LiNdOS (P4/nmm) / DFT (PBE) / volume of the conventional unit cell 137.5 Å³ / number of formula units Z 2
Ge4HgIr8Li3 (I4/mmm) / r2SCAN meta-GGA / volume of the conventional unit cell (32 atoms) 445.2 Å³
LN (Pna21) / SevenNet-l3i5 (machine-learned potential) / volume of the conventional unit cell 227.0 Å³ / number of atoms in the cell 20
cerium(III) oxyfluoride (R-3m) / r2SCAN+U / volume of the conventional unit cell (hexagonal axes) 278.5 Å³ / number of atoms in the cell 18 / volume per atom 15.47 Å³